Task: estimate the LDA result for B1 InN (uniaxial strain ∥ [111]: -1%).
Answer: calculated band gap E_g 0.18 eV
As measured, unstrained InN (wurtzite, P63mc) has a band gap of 0.7 eV (298 K, approximate).

Task: estimate the HSE06 result for C6H6CrN4S2 [P212121].
Answer: calculated band gap E_g 3.05 eV

Q: What does mBEEF give for LaY2RhPd2Al3 [Amm2]?
A: The calculated band gap E_g is 0.00 eV.

Q: What does r²SCAN give for FePd6Cu [P4/mmm]?
A: The calculated band gap E_g is 0.00 eV.